We ran r²SCAN on Ni2Co3Ta2 (C2/m) and found that its mean Bader charge (Ta) is 1.17 e, its mean Bader charge (Co) is -0.38 e and its mean Bader charge (Ni) is -0.60 e.

When Mg5RhIr2 (Pbam) is calculated with r²SCAN, the mean Bader charge (Mg) is 1.56 e, the mean Bader charge (Rh) is -2.10 e and the mean Bader charge (Ir) is -2.84 e.

When FeN2F2 (C2/m) is calculated with r2SCAN+rVV10, the mean Bader charge (Fe) is 1.57 e, the mean Bader charge (N) is 0.00 e and the mean Bader charge (F) is -0.78 e.

We ran r2SCAN+U on Ni4Ag3SrO12 (Im-3) and found that its mean Bader charge (Ag) is 1.28 e, its mean Bader charge (Sr) is 1.62 e, its mean Bader charge (Ni) is 1.49 e and its mean Bader charge (O) is -0.95 e.

When gamma-BiB3O6 (P21/c) is calculated with r²SCAN, the mean Bader charge (Bi) is 2.07 e, the mean Bader charge (B) is 2.44 e and the mean Bader charge (O) is -1.57 e.

We ran r²SCAN on ordered SrTa0.5Nb0.5O3 (Fm-3m) and found that its mean Bader charge (Sr) is 1.63 e, its mean Bader charge (Ta) is 2.69 e, its mean Bader charge (Nb) is 2.39 e and its mean Bader charge (O) is -1.39 e.

When NbP2O7 (P21) is calculated with r²SCAN, the mean Bader charge (Nb) is 2.66 e, the mean Bader charge (P) is 3.90 e and the mean Bader charge (O) is -1.49 e.

We ran r2SCAN+rVV10 on SnCs3PS7 (P-1) and found that its mean Bader charge (Cs) is 0.83 e, its mean Bader charge (Sn) is 1.55 e, its mean Bader charge (P) is 1.69 e and its mean Bader charge (S) is -0.82 e.

When PtRh3W (P-1) is calculated with r²SCAN, the mean Bader charge (W) is 1.10 e, the mean Bader charge (Rh) is -0.20 e and the mean Bader charge (Pt) is -0.50 e.

When In2YCa (Fm-3m) is calculated with r²SCAN, the mean Bader charge (Ca) is 1.30 e, the mean Bader charge (Y) is 1.45 e and the mean Bader charge (In) is -1.38 e.

We ran r2SCAN+rVV10 on ordered K0.5Na0.5CdBr3 (R3) and found that its mean Bader charge (K) is 0.85 e, its mean Bader charge (Na) is 0.88 e, its mean Bader charge (Cd) is 1.10 e and its mean Bader charge (Br) is -0.66 e.

We ran r²SCAN on InAu2Ba4 (Cmmm) and found that its mean Bader charge (Ba) is 1.10 e, its mean Bader charge (Au) is -1.42 e and its mean Bader charge (In) is -1.56 e.